First-principles data

Crystal	Symmetry	System	Method	Result
BaMg₆In₂	P4/mmm	-	DFT-HSE06	lowest zone-center optical phonon frequency (negative if imaginary) 63.11 1/cm
V6CO2	P-31m	-	DFT-PBEsol	lowest zone-center optical phonon frequency (negative if imaginary) 165.7 1/cm; ρab (phonon-limited, 300 K) 56.32 uOhm cm; 300 K lattice-scattering resistivity along c 40.51 uOhm cm; electron-phonon coupling constant λ 0.665; electron mean free path at 300 K 2.077 nm
LaCuS2	P3m1	at 2 GPa	DFT-PBEsol	lowest zone-center optical phonon frequency (negative if imaginary) 82.37 1/cm; one-third of the trace of the high-frequency dielectric tensor 9.127; direction-averaged n(0) 3.021; Δn (ne − no) -0.005
PtPdLiGa	P4mm	-	PET-OMAD-S (machine-learned potential)	lowest zone-center optical phonon frequency (negative if imaginary) 99.99 1/cm
CaAgSeI	R-3m	-	rVV10	lowest zone-center optical phonon frequency (negative if imaginary) 29.40 1/cm
MoZn₂Al	P4/mmm	-	DFT-PBEsol	lowest zone-center optical phonon frequency (negative if imaginary) 169.2 1/cm
Hf₂AlSi₂	Immm	-	DFT-r2SCAN	lowest zone-center optical phonon frequency (negative if imaginary) 93.48 1/cm
Sr₆S₅Se	C2/m	-	r2SCAN+D3(BJ)-ATM	lowest zone-center optical phonon frequency (negative if imaginary) 99.34 1/cm; one-third of the trace of the high-frequency dielectric tensor 4.370; direction-averaged n(0) 2.090